First-principles data

DFT (r2SCAN) run on CuBa2IO6 (No. 139) finished: 2p orbital population per O atom (occupied states) = 5.0, band center ε_2p − EF of occupied O states = -3.81 eV
DFT (r2SCAN) run on BaInBF6 (No. 1) (remark: signs depend on the cell's orientation) finished: linear electrooptic coefficient r33 (electronic only) = -2.44 pm/V, linear electrooptic coefficient r21 (electronic only) = -0.08 pm/V, linear electrooptic coefficient r31 (electronic only) = 0.48 pm/V, linear electrooptic coefficient r32 (electronic only) = -0.27 pm/V, linear electrooptic coefficient r22 (electronic only) = -0.08 pm/V, linear electrooptic coefficient r12 (electronic only) = -0.09 pm/V
DFT (r2SCAN) run on SnInBa (No. 194) finished: closest In–Sn contact distance = 2.96 Å, closest Ba–In contact distance = 3.44 Å, closest Ba–Sn contact distance = 3.63 Å
r²SCAN+rVV10 run on Cs10LiCu4Nb4AsTe20 (C2) finished: V/N = 38.8 Å³ per atom
DFT (r2SCAN) run on AuTi10Sb5 (No. 97) finished: elastic stiffness constant C11 = 237 GPa, elastic stiffness constant C12 = 105 GPa, elastic stiffness constant C13 = 66.7 GPa, elastic stiffness constant C33 = 225 GPa, elastic stiffness constant C44 = 52.8 GPa, elastic stiffness constant C66 = 85.3 GPa
DFT (r2SCAN) run on Cu6Ge (No. 166), (01-15) face finished: surface formation energy = 1.50 J/m2
DFT (r2SCAN) run on Sc3C2F (No. 71) finished: imaginary part of the interband dielectric function at 0.5 eV = 11, imaginary part of the interband dielectric function at 0.75 eV = 9.7, imaginary part of the interband dielectric function at 1 eV = 9.6, imaginary part of the interband dielectric function at 1.25 eV = 9.2, imaginary part of the interband dielectric function at 1.5 eV = 8.6, imaginary part of the interband dielectric function at 2 eV = 8.4
DFT (r2SCAN) run on CuScS2 (P2/m) finished: effective mass mn* for electrons 19° away from [10−1] = 0.38 mₑ, effective mass mn* for electrons 15° away from [101] = 0.58 mₑ, electron effective mass along the b axis = 0.84 mₑ
DFT (r2SCAN) run on MnCo2Ga4 (P4/mmm), (101) surface finished: surface formation energy = 1.50 J/m2
DFT (r2SCAN) run on chalcopyrite CuBSe2, (101) face, Se-terminated, with B beneath, from the bulk band edges finished: surface electron affinity χ = 3.46 eV
DFT (r2SCAN) run on Pd3RhBa2Sb4 (No. 115) finished: reflectivity (450 nm) = 33 %, reflectivity (550 nm) = 41 %, reflectivity (633 nm) = 51 %, reflectivity (650 nm) = 51 %
r²SCAN + SOC run on CdMgS2 (No. 160) finished: spin splitting of the valence band = 0.00 meV, conduction band spin-splitting energy = 0.00 meV
r²SCAN+rVV10 shifted to the HSE06 gap run on PbKCsBr4 (No. 107) finished: refractive index extrapolated to infinite wavelength = 1.88, ion-clamped dielectric constant = 3.54, 589 nm refractive index = 1.99, static electronic birefringence = 0.059, birefringence (λ = 589 nm) = 0.119, Abbe number Vd = 8.5
DFT (r2SCAN) run on Ta3Nb2B6 (Amm2), (108) surface finished: surface formation energy = 3.21 J/m2
HLE17 run on PtSnZr2S8 (No. 156), on the lattice of Ti2SnPtS8 finished: calculated min. direct gap = 1.433 eV
hybrid DFT (HSE06) run on Ca2Sr2SbAsO (No. 107), (100) face, Ca2Sr2SbAsO-terminated, with Ca2Sr2SbAsO beneath, from the bulk band edges finished: surface electron affinity χ = 2.20 eV
r²SCAN+rVV10 run on orthorhombic Ni2Si(100)/tetragonal BaHBr(001) interface finished: d_min (film–substrate) = 2.34 Å, interface dipole = 0.327 eV
HSE06 + SOC run on AlLiSe2 (No. 33), conduction electrons finished: Seebeck coefficient (1e+18 cm⁻³ doping, 900 K) = -629 μV/K, Seebeck coefficient (1e+19 cm⁻³ doping, 900 K) = -435 μV/K, Seebeck coefficient (1e+20 cm⁻³ doping, 900 K) = -266 μV/K, Seebeck coefficient (1e+21 cm⁻³ doping, 900 K) = -121 μV/K
DFT (r2SCAN) run on TiZr4Hf2Sc (No. 123) (remark: metallic, and in good metals electrons carry most of the heat) finished: ratio of bulk modulus to shear modulus = 2.50, P-wave velocity VP = 4.27 km/s, transverse speed of sound = 2.18 km/s, average acoustic velocity = 2.44 km/s, Debye temperature = 258 K, κL,min = 0.61 W m-1 K-1
DFT (r2SCAN) run on Bi2InZr4 (No. 122) finished: 6s orbital population per Bi atom (occupied states) = 1.6, band center ε_6s − EF of occupied Bi states = -11.68 eV, 6p orbital population per Bi atom (occupied states) = 3.5, band center ε_6p − EF of occupied Bi states = -3.38 eV
HSE06 + SOC run on InP, conduction electrons finished: Seebeck coefficient (1e+18 cm⁻³ doping, 900 K) = -338 μV/K, Seebeck coefficient (1e+19 cm⁻³ doping, 900 K) = -161 μV/K
r²SCAN+rVV10 run on AlCuGeS4 (No. 82) finished: ρ = 3.50 g/cc, E_hull (compound itself excluded from the hull) = -5 meV/atom, atomisation energy per atom = 4.19 eV/atom [lab value: AlCuGeS4 (tetragonal): density = 3.4 g/cm³ (calculated from lattice parameters, X-ray)]
HSE06+D3(BJ) run on Ti2ZrSe6 (No. 148) finished: ΔEf = -1.36 eV/atom
r²SCAN+rVV10 run on Bi2Sb3P3 (P-1) finished: ΔEf = 0.02 eV/atom